| formula | symmetry | case | method | remark | result |
|---|---|---|---|---|---|
| AlGa₃P₂As₂ | #160 | +1% biaxial strain in the (11-20) plane | GGA-PBEsol | - | lowest zone-center optical phonon frequency (negative if imaginary) 54.06 1/cm |
| non-crystalline Zr₁₆.₆₇Si₁₆.₆₇O₆₆.₆₇ | - | Si-site C, mean over sites | HSE06 hybrid DFT | this method failed its lab check; a learned potential made the glass; only 3 of 6 sites gave a value | U_eff = E(q+1) + E(q−1) − 2E(q) at q = -1 -1.91 eV |
| Mn₂CdPbBr₈ | #10 | - | r2SCAN+U+rVV10 | - | hole effective mass along [10−1] 0.81 m_0; hole eff. mass (b direction) 1.4 m_0; effective hole mass 5° away from the [101] direction 3.3 m_0 |
| Li₃Pt₄Mn | #47 | - | HSE06 hybrid DFT | - | magnetic moment per atom 0.59 μB per atom |